DFT (r2SCAN) gives Mn$_{3}$InC (Pm$\bar{3}$m) (remark: the magnetic order is undecided) a total magnetic moment per formula unit of 0.00 μB.